Computed values

r2SCAN+U predicts that Ca1 Fe1 Ni1 O6 Sm1 [Pc, #7] has a shear modulus of 82 GPa and a Young's modulus of 211 GPa.

r2SCAN+rVV10 predicts that As2 La2 Pd1 [P6_3/mmc, #194] has a shear modulus of 43.0 GPa, a Young's modulus of 111 GPa, a Poisson ratio of 0.29, a density of 7.06 g/cm³, a hydrostatic bulk modulus of 87.7 GPa and a universal anisotropy index of 0.10.